Simulation summary

Within r2SCAN, Ba2P2Se6 (P2_1/c, No. 14) is found to have a theoretical density of 4.54 g cm⁻³, an E_compound − E_competing phases of -71 meV atom⁻¹ and a crystal binding energy relative to isolated atoms of 3.81 eV atom⁻¹.

Eu2HoTaO6 (P21/c) was studied in r2SCAN, where its shear modulus equals 77.4 GPa, its Young modulus equals 199 GPa, its Poisson ratio equals 0.29, its theoretical density equals 8.96 g cm⁻³, its bulk modulus under hydrostatic loading equals 156 GPa and its universal anisotropic index equals 0.19.